We ran r2SCAN+D4 on KCuF3 in Pm-3m and found that its DOS within ~0.4 eV of EF is 0.341 states/eV per atom.
We ran HSE on ordered Hf1.5Ti0.5Pd in P4mm and found that its DOS within ~0.4 eV of EF is 0.533 states/eV per atom.